First-principles data

1. tetragonal Ir4 Mn1 [No. 87]: PBEsol (remark: not the ground state) cell volume (10 atoms) 135.2 Å³
2. elpasolite cesium silver indium chloride: AM05 unit cell volume (Z = 4) 1158 Å³, volume per atom 28.96 Å³
3. orthorhombic As1 Nb3 P3 Ta1 [No. 25]: PET-OMat-S (machine-learned potential) unit cell volume 132.2 Å³, number of formula units Z 1
4. orthorhombic As3 In4 N1 [No. 25]: PBEsol unit-cell volume 195.2 Å³, number of formula units Z 1, volume per atom 24.40 Å³